[r2SCAN+rVV10 shifted to the HSE06 gap] rhombohedral FrRbAt2 in No. 166: n∞ = 1.79, high-frequency dielectric constant = 3.21, real refractive index (589 nm) = 1.85, long-wavelength birefringence = 0.005, optical birefringence at 589 nm = 0.007, Abbe no. = 20